Within PET-OMat-S (machine-learned potential), MgNi6As4 (P-6m2) is found to have an elastic tensor component C44 of 25.87 GPa, a Poisson's ratio (Voigt–Reuss–Hill average) of 0.388, an aggregate compressional wave velocity V_P of 4.913 km s⁻¹, a v_t (polycrystal) of 2.100 km s⁻¹ and an elastic-constant Debye temperature T_D of 295.5 K.